{"formula": "Sr2Ir2Si", "sg": "C2/c", "xc": "r2SCAN", "plasma frequency ω_p [eV]": 2.28, "rms band velocity at the Fermi level [×10⁵ m/s]": 3.88, "ρλ [×10⁻¹⁶ Ω m²]": 39.3, "minimum plasma frequency [eV]": 1.40, "maximum Drude plasma frequency [eV]": 3.16, "ρλ along the most favorable axis [×10⁻¹⁶ Ω m²]": 22.5}
{"formula": "monoclinic Rb₃Ac₂PuTe₆", "sg": "C2/m", "xc": "r2SCAN+rVV10", "energy above the ground-state hull [meV atom⁻¹]": 5, "atomization energy per atom [eV atom⁻¹]": 4.06, "density ρ [g/cm³]": 5.73, "heat of formation with spin-orbit effects included [eV atom⁻¹]": -1.640}
{"formula": "Nd4Si3S12", "sg": "R3c", "case": "at 600 K", "xc": "r2SCAN", "frequency ω at which the normalized cumulative κ_L of 100 nm grains reaches 50% [1/cm]": 42, "frequency ω at which the normalized cumulative κ_L of 100 nm grains reaches 90% [1/cm]": 148}
{"formula": "monoclinic Li₃CrH₇", "sg": "Cm", "xc": "r2SCAN", "electron effective mass m* [m₀]": 2.30}
{"formula": "trigonal SrRuVO₆", "sg": "P3", "xc": "r2SCAN", "calculated smallest direct band-gap energy E_g,dir [eV]": 1.32}
{"formula": "Mg3BN3", "sg": "P4/mmm", "case": "+2% biaxial strain in the (001) plane", "xc": "TPSSh", "calculated band-gap energy [eV]": 0.69}
{"formula": "RbAu3Se2", "sg": "P-3m1", "xc": "r2SCAN+rVV10", "electron effective mass m* [m₀]": 0.38}
{"formula": "tetragonal MgLaZnIn₂", "sg": "I4̄m2", "xc": "HSE06", "remark": "doubtful: it includes the strain energy of another functional's geometry", "E_form [eV atom⁻¹]": -0.43}
{"formula": "Sr2YPd4Sn3", "sg": "P-4m2", "xc": "r2SCAN", "E_form [eV atom⁻¹]": -0.81}
{"formula": "monoclinic Ag₂Zn₃Al", "sg": "C2/c", "xc": "r2SCAN", "nearest-neighbour Zn–Al distance [angstrom]": 2.68, "shortest Zn–Zn bond length [angstrom]": 2.70, "nearest-neighbour Ag–Al distance [angstrom]": 2.73}
{"formula": "monoclinic AgMgPdF₆", "sg": "C2/c", "xc": "r2SCAN", "energy above the ground-state hull [meV atom⁻¹]": 66, "atomization energy per atom [eV atom⁻¹]": 3.72, "density ρ [g/cm³]": 4.69}
{"formula": "MgSn2O3", "sg": "Pnma", "xc": "r2SCAN", "vibrational frequency with the highest IR intensity [1/cm]": 395, "maximum IR mode intensity [km/mol]": 987, "sum of IR intensities [km/mol]": 5139, "wavenumber of the highest-lying longitudinal polar phonon [1/cm]": 585}